{"formula": "BiGeTe3", "sg": "P-31m, No. 162", "xc": "r²SCAN", "optical dielectric constant calculated with r2SCAN": 14.15}
{"formula": "Ag2Al2Se3S", "sg": "C2, No. 5", "xc": "r²SCAN", "optical dielectric constant calculated with r2SCAN": 5.89}
{"formula": "MgCd2P2", "sg": "P-3m1, No. 164", "xc": "r²SCAN", "optical dielectric constant calculated with r2SCAN": 11.92}
{"formula": "CdMoTeO6", "sg": "P-421m, No. 113", "xc": "r²SCAN", "optical dielectric constant calculated with r2SCAN": 4.46}
{"formula": "Cs8AuTl6In5", "sg": "R-3", "xc": "r²SCAN", "optical dielectric constant calculated with r2SCAN": 10.12}
{"formula": "alpha-Mg2GeO4", "xc": "r²SCAN", "optical dielectric constant calculated with r2SCAN": 3.00}
{"formula": "Cd3(BO3)N", "sg": "R3m", "xc": "r²SCAN", "optical dielectric constant calculated with r2SCAN": 5.23}
{"formula": "MgCrO4", "sg": "C2/m", "xc": "r²SCAN", "optical dielectric constant calculated with r2SCAN": 3.38}
{"formula": "Ag2CdZn3Ga2S8", "sg": "P1", "xc": "r²SCAN", "optical dielectric constant calculated with r2SCAN": 5.75}
{"formula": "Cs2AgScCl6", "sg": "Fm-3m, No. 225", "xc": "r²SCAN", "optical dielectric constant calculated with r2SCAN": 3.30}
{"formula": "Mg3HgTe4", "sg": "P-43m, No. 215", "xc": "r²SCAN", "optical dielectric constant calculated with r2SCAN": 6.29}
{"formula": "tetragonal zircon BiVO4", "sg": "I41/amd, No. 141", "xc": "r²SCAN", "optical dielectric constant calculated with r2SCAN": 5.33}
{"formula": "Cs5As3O10", "sg": "C2/c, No. 15", "xc": "r²SCAN", "optical dielectric constant calculated with r2SCAN": 2.64}
{"formula": "In2TeS2", "sg": "I41md", "xc": "r²SCAN", "optical dielectric constant calculated with r2SCAN": 5.52}
{"formula": "MgNiF6", "sg": "R-3, No. 148", "xc": "r²SCAN", "optical dielectric constant calculated with r2SCAN": 2.98}
{"formula": "Al2Si2O7", "sg": "C2/c, No. 15", "xc": "r²SCAN", "optical dielectric constant calculated with r2SCAN": 2.71}
{"formula": "UTiNb2O10", "sg": "Fddd, No. 70", "xc": "r²SCAN", "optical dielectric constant calculated with r2SCAN": 4.99}